DFT results

Ag2Ga2Te3S (C2) by r2SCAN+rVV10 → total magnetic moment 0.00 μB/formula unit
Al$_{2}$N$_{4}$Sr$_{3}$ (Pnna) by HSE → net moment per formula unit 0.00 μB
bismuth cobaltite (BiCoO$_{3}$) (Pnma) by r2SCAN+U → magnetic moment 0.00 μB per formula unit
filled skutterudite Fe$_{4}$LaSb$_{12}$ by r²SCAN → total magnetic moment per formula unit 0.00 μB
BiCoGeO$_{5}$ (C2/c) by r2SCAN+U+rVV10 → net magnetic moment 0.00 μB/formula unit
CsNi$_{4}$P$_{3}$ (P4/mmm) by r²SCAN → net magnetisation 0.00 μB per formula unit
CInSnTi$_{2}$ (P3m1) by r²SCAN → net moment 0.00 μB/formula unit
Sc2AsP (P4/nmm) by r²SCAN → magnetic moment per formula unit 0.00 μB
N$_{2}$TiZr (R-3m) by r²SCAN → net moment 0.00 μB/formula unit
BaS$_{2}$SeSi (Pnma) by r²SCAN → total spin moment per formula unit 0.00 μB
full-Heusler Fe$_{2}$MnSi by LDA+SOC (remark: other calculations of this phase find no net moment) → total magnetic moment 2.99 μB/formula unit
Mn2CoPtNi12 (I4/mmm) by GGA-PBE (remark: another spin order may be lower) → net moment 16.21 μB/formula unit